Ga0.875In0.125N/GaN, coherently strained to (0001)-oriented Al0.125Ga0.875N
functional: HSE06 with spin–orbit coupling
remark: this method failed a lab check: barrier for holes
hole barrier from the first layer into the second: 0.159 eV